| formula | space group | functional | result |
|---|---|---|---|
| AgMg2GaS4 | Pmn21 | HSE06 | unit cell volume 357.0 Å³; number of formula units Z 2 |
| Pd3Au3Sn2 | P-6m2 | MACE-MPA-0 (machine-learned potential) | unit cell volume 144.0 Å³; number of atoms in the cell 8 |
| Tc3Si | Immm | r²SCAN | unit cell volume (Z = 2) 108.0 Å³; volume per atom 13.50 Å³ |
| CrF6LiMn | Immm | PBE | unit cell volume (18 atoms) 265.1 Å³ |